Computed values

rhombohedral Nd4Ge3S12 (space group #161) / r2SCAN (remark: 4f levels left out) / energy above the hull (EAH) 0.0 meV/atom / density ρ 4.49 g/cm^3; vs experimental value: density 4.606 g/cm³ (trigonal, calculated from X-ray cell)
monoclinic Ta2V2C3 (space group #12) / r2SCAN / shear modulus G 143 GPa / Young's modulus 360 GPa / Poisson's ratio 0.26 / density ρ 10.5 g/cm^3 / bulk modulus B 248 GPa / Ranganathan–Ostoja-Starzewski anisotropy index 0.95
MoPt14Cu (space group P4/mmm) / r2SCAN / interband ε2 at 0.5 eV 176 / interband ε2 at 0.75 eV 106 / interband ε2 at 1 eV 102 / interband ε2 at 1.25 eV 71 / interband ε2 at 1.5 eV 49 / interband ε2 at 2 eV 26
trigonal Sc2Pt3In (space group #164) / r2SCAN / mean Bader charge on scandium atoms 1.69 e / mean Bader charge on platinum atoms -1.36 e / mean Bader charge on indium atoms 0.69 e
TaRhPdPt (space group I-4m2) / r2SCAN / shear modulus G 110 GPa / Young's modulus 291 GPa / Poisson's ratio 0.32 / density ρ 16.1 g/cm^3 / bulk modulus B 265 GPa / Ranganathan–Ostoja-Starzewski anisotropy index 0.82
KRhSe2 (space group P-3m1), (10-10) surface, 13.2 Å film / r2SCAN / surface energy γ 0.50 J/m²
Ag3In2SbSe6 (space group P-3m1) / r2SCAN / R at λ = 450 nm 50 % / R at λ = 550 nm 42 % / R at λ = 633 nm 41 % / R at λ = 650 nm 42 %
AgZn3GaS5 (space group P1), S vacancy, site 1a at 0.1 0.13 0.4 / DD-RSH-CAM (remark: further charges may be stable) / (+2/0) transition level above the valence band 1.44 eV / (+2/0) transition level below the conduction band 2.07 eV / (0/-2) transition level above the valence band 3.13 eV / (0/-2) transition level below the conduction band 0.37 eV
cubic Ca2Sn / r2SCAN / energy above the hull (EAH) 12 meV/atom / cohesive energy 3.23 eV per atom / density ρ 3.08 g/cm^3 / spin-orbit-corrected formation energy per atom -0.756 eV per atom; vs experimental value: Ca2Sn (Pnma): density 3.47 g/cm³ (single crystal, 273 K)
monoclinic Cu2UO2(AsO4)2 (space group #12) / r²SCAN shifted to the HSE06 gap / threshold energy for direct absorption of 1 per micrometer 4.10 eV / theoretical onset energy in excess of the band gap Eg 0.06 eV / threshold energy for direct absorption of 10 per micrometer 4.36 eV / absorption coefficient at 589 nm from direct transitions 0.00 per μm / ideal solar cell efficiency for a 0.5 μm thick absorber with direct absorption only 0.0 %
PdPtGe2 (space group Pmc21) / r2SCAN / plasma frequency ωp 4.64 eV / rms electron group velocity at EF 7.19 ×10⁵ m/s / resistivity–mean free path product (ρλ) 17.3 ×10⁻¹⁶ Ω m² / ωp,min 4.08 eV / plasma frequency along the direction where it is highest 4.93 eV / ρλ product along the best axis 15.2 ×10⁻¹⁶ Ω m²
orthorhombic LaIrO3 (space group #62), (001)-oriented surface, outermost layer 2 O, subsurface O, from the bulk band edges / r2SCAN / surface electron affinity χ 3.33 eV
Im-3m W(100) on P42/mnm RuIn3(001) / r²SCAN+rVV10 / smallest cross-interface atomic separation 2.55 Å / interface dipole barrier 0.362 eV
BaCu2GeS4 (space group P3121) / r2SCAN (remark: signs depend on the cell's orientation) / r11^el 0.17 pm/V / r41^el 0.00 pm/V
cubic Cs3SbS3 (space group #198), (100)-oriented surface, outermost layer S, subsurface 2 Cs / r²SCAN+rVV10 / E − E_VBM of occupied surface states 0.18 eV / mean in-plane tensile surface stress 0.3 N/m
monoclinic Co4Ni4Ir (space group #12) / r2SCAN / volume magnetization μ0M 1.29 T / spin polarisation at the Fermi level -69 %
orthorhombic BeSiN2 (space group Pna21), C on N's site, site 4a at 0.08 0.62 0.37 / r²SCAN with HSE06 band edges / number of unpaired electrons (q = +1) 0.00 / number of unpaired electrons (q = 0) 1 / number of unpaired electrons (q = -1) 0.00
tetragonal CaCuF4 (space group #140), (001)-oriented surface, outermost layer a half-occupied layer of Cu, subsurface 2 F / r2SCAN / on-site magnetic moment μ of the outermost Cu atoms 0.73 Bohr magnetons
WSTe, 2D sheet / r²SCAN-L / ionization potential 5.02 eV
C16H12N4O2S (space group P-1) / r²SCAN+rVV10 shifted to the HSE06 gap / refractive index at 589 nm in a direction 25° from the b axis 0.00 / refractive index at 589 nm in a direction 20° from the a axis 1.51 / n(589 nm) nearly ⊥ ab 2.18
monoclinic C11H12O2S2 (space group #4) / r²SCAN+rVV10 / theoretical energy gap 2.77 eV
rhombohedral Ba3YScS6 (space group #167), (01-12)-oriented surface, outermost layer a half-occupied layer of BaY, subsurface S / r²SCAN+rVV10 / surface energy γ 1.11 J/m²
orthorhombic Ba6SnGe2 (space group #71) / r²SCAN shifted to the HSE06 gap / theoretical onset energy in excess of the band gap Eg 0.25 eV / threshold energy for direct absorption of 10 per micrometer 0.95 eV / absorption coefficient at 589 nm from direct transitions 48 per μm / ideal solar cell efficiency for a 0.5 μm thick absorber with direct absorption only 11.7 %
Y3Pt2 (space group R-3) / r2SCAN / wavelength at the reflectance minimum 400 nm / reflectance at the dip minimum 33 %